At the PET-MAD-S 1.6 (machine-learned potential) level, Zr3Pt3ZnGa2 (Amm2) (remark: doubtful: the cell and its end members may not have kept one structure) shows an energy of mixing from ZrPtGa and ZrPtZn in the P-62m structure of -3.454 meV/atom.